Simulation summary

r2SCAN+rVV10 gives the europium scandium telluride EuSc2Te4 [P2/m] an energy above the ground-state hull of 29 meV per atom, an E$_{coh}$ of 4.55 eV atom⁻¹, a N(E$_{F}$) of 0.17 per eV per atom, a bare linear specific-heat coefficient γ$_{b}$ of 2.80 mJ/(mol K²), a mass density of 5.55 g/cm^3 and a formation enthalpy with spin-orbit coupling of -1.567 eV atom⁻¹.
DFT (r2SCAN) predicts that TaRhGa [P-62m] has an energy above the ground-state hull of 27 meV per atom, an E$_{coh}$ of 5.99 eV atom⁻¹, a N(E$_{F}$) of 0.49 per eV per atom, a bare linear specific-heat coefficient γ$_{b}$ of 3.48 mJ/(mol K²), a mass density of 12.87 g/cm^3 and a formation enthalpy with spin-orbit coupling of -0.574 eV atom⁻¹.
DFT (r2SCAN) predicts that monoclinic Ni$_{7}$Pt$_{5}$ [P2, No. 3] has an energy above the ground-state hull of 23 meV per atom, an E$_{coh}$ of 5.18 eV atom⁻¹, a N(E$_{F}$) of 0.78 per eV per atom, a bare linear specific-heat coefficient γ$_{b}$ of 22.2 mJ/(mol K²), a mass density of 14.91 g/cm^3 and a formation enthalpy with spin-orbit coupling of -0.089 eV atom⁻¹.
DFT (r2SCAN) gives tetragonal Co$_{5}$MgZr$_{4}$ [P4/mmm, No. 123] an energy above the ground-state hull of 36 meV per atom, an E$_{coh}$ of 5.04 eV atom⁻¹, a N(E$_{F}$) of 0.52 per eV per atom, a bare linear specific-heat coefficient γ$_{b}$ of 12.4 mJ/(mol K²) and a mass density of 7.04 g/cm^3.